Calculated properties

With r2SCAN+U, we obtain for Ni2PdO4 (Cmmm) a volume of the unit cell (14 atoms) of 149.2 Å³ and a volume per atom of 10.66 Å³.
With rev-vdW-DF2, we obtain for Cu4Sb4Se3STe4 (Pm) a unit cell volume (16 atoms) of 409.4 Å³.
With LDA, we obtain for MgTiNi4 (F-43m) a conventional cell volume of 284.9 Å³ and a number of atoms in the cell of 24.
With PET-OMAD-S+D3(BJ) (machine-learned potential), we obtain for C14H9I (Pnma) a unit cell volume (Z = 4) of 998.9 Å³.
With HSE, we obtain for ordered CdTe0.25Se0.25S0.5 (I-4) a unit cell volume of 456.8 Å³ and a number of atoms in the cell of 16.
With GGA-PBE, we obtain for NiSi (F-43m) a unit cell volume of 136.5 Å³ and a number of atoms in the cell of 8.
With LDA, we obtain for SnBi4S7 (P-3m1) a unit cell volume (Z = 1) of 292.7 Å³.
With r²SCAN, we obtain for monoclinic HfO2 (P21/c) a unit cell volume of 138.4 Å³ and a number of atoms in the cell of 12.
Calculations on ScPSe (I4/mmm) with SOGGA11 yield a unit-cell volume of 218.5 Å³ and a number of atoms in the cell of 12.
With GGA-PBEsol, we obtain for Co2PtSi6 (P-3m1) a conventional cell volume of 122.1 Å³ and a number of formula units Z of 1.
With HSE03, we obtain for Sn2SiGe3 (P3m1) a cell volume (6 atoms) of 158.3 Å³.
Calculations on cubic rubidium borohydride (F-43m) with r2SCANh yield a unit cell volume of 333.1 Å³ and a number of formula units Z of 4.
With r²SCAN, we obtain for sodium iridate (C2/m) a cell volume V of 270.2 Å³, a number of formula units Z of 4 and a volume per atom of 11.26 Å³.
Calculations on Nb2BAs (P63/mmc) with GGA-PBEsol yield a conventional cell volume (Z = 2) of 116.4 Å³.
Calculations on InGaAl2P4 (I-42m) with r2SCAN+rVV10 yield a volume of the conventional unit cell of 343.6 Å³ and a number of formula units Z of 2.
Calculations on CdZnPbSe4 (I-4) with HSE yield a volume of the unit cell (14 atoms) of 399.2 Å³ and a volume per atom of 28.51 Å³.